r2SCAN predicts that ferric oxide (Fe2O3) [R-3] has a volume of the unit cell (hexagonal axes, Z = 6) of 313.8 Å³.
HSE06 predicts that Au4InSbSn2 [Pmm2] has a unit cell volume of 175.2 Å³ and a number of formula units Z of 1.
r2SCAN gives Cd3S2Te [P63mc] a cell volume of 342.0 Å³ and a number of formula units Z of 2.
r2SCAN predicts that Mg3Se4Zn [R-3m] has a unit cell volume (hexagonal axes) of 480.4 Å³, a number of formula units Z of 3 and a volume per atom of 20.02 Å³.